First-principles data

rhombohedral Ba<sub>2</sub>SrReO<sub>6</sub> (R-3)
functional: r²SCAN
energy above the convex hull: 0.0 meV/atom
E<sub>coh</sub> per atom: 5.74 eV per atom
crystal density: 6.82 g cm⁻³
formation energy with SOC: -2.695 eV per atom